Calculated properties

Crystal; Symmetry; Method; Remark; Total magnetic moment [μB/formula unit]
Au4Ta; I4/mmm, no. 139; r2SCAN; -; 0.00
silver metavanadate; C2/m, no. 12; PBE; -; 0.00
potassium ozonide; I4/mcm, no. 140; r2SCAN; -; 0.00
Cu3Ir3Ni2Pt; P31m, no. 157; PBE; another spin order may be lower; 2.2